compound  space group  functional  result
SrPd2SnP  Fmm2  DFT (r2SCAN)  unit cell volume (Z = 4) 412.9 Å³
Sc3Al2Ga2N7  R3m  DFT (r2SCAN)  cell volume (hexagonal axes, Z = 3) 418.4 Å³; volume per atom 9.963 Å³